Calculated properties

compound  symmetry  method  result
LaAgZn₂  F4̄3m  PBEsol+SOC  volume of the unit cell 324.4 Å³; number of formula units Z 4
Fe₂CuAl₃  P4/mmm  DFT-PBEsol  unit cell volume (Z = 1) 71.22 Å³
TiPdAu  I4mm  DFT-r2SCAN  cell volume V (6 atoms) 96.04 Å³
Ir4Ru  I4/m  SCAN+rVV10  unit cell volume (10 atoms) 134.8 Å³; volume per atom 13.48 Å³
UMoO₄F₄  P321  r²SCAN+rVV10  conventional cell volume (Z = 3) 504.3 Å³
SnReS4  P-6m2  PBE+D3(BJ)  volume of the unit cell (Z = 1) 117.7 Å³
Be₃Hg₂SSe₄  R3m  DFT-r2SCAN  unit-cell volume (hexagonal axes) 629.6 Å³; number of formula units Z 3
Ti₈SnSi₁₅O₄₈  P1  DFT-r2SCAN  cell volume V 852.5 Å³; number of formula units Z 1
zinc blende AlP  F4̄3m  PBE+D3(BJ)  volume of the unit cell 162.3 Å³; number of formula units Z 4
Cd₂Si₂P₃As  C2  PET-OMAD-S (machine-learned potential)  unit-cell volume 344.9 Å³; number of formula units Z 2
InGaAl₂P₄  R3m  GFN1-xTB (tight binding)  volume of the conventional unit cell (hexagonal axes) 545.0 Å³; number of atoms in the cell 24
Ni₂PtAl₂Si  P3̄m1  DFT-r2SCAN  conventional cell volume (Z = 1) 74.82 Å³
LiEuOs₄P₄  P4/mmm  DFT-r2SCAN  unit-cell volume 163.6 Å³; number of formula units Z 1; volume per atom 16.36 Å³
Pb₂ZnO₂Cl₂  C2/m  r²SCAN+rVV10  volume of the unit cell (14 atoms) 277.2 Å³
Sr₂NiTeO₆  P4/mbm  DFT-PBE  cell volume V (Z = 2) 261.0 Å³; volume per atom 13.05 Å³
La2S2Te  R3m  optB88-vdW  unit cell volume (hexagonal axes) 483.8 Å³; number of formula units Z 3